| crystal | symmetry | system | functional | E(+1/0) - E_VBM [eV] | E_CBM - E(+1/0) [eV] | E(0/-1) - E_VBM [eV] | E_CBM - E(0/-1) [eV] |
|---|---|---|---|---|---|---|---|
| SrS3 (strontium trisulfide) | P-421m | N_S, site 4e at 0.18 0.68 0.47 | HSE | 0.63 | 1.95 | 1.68 | 0.91 |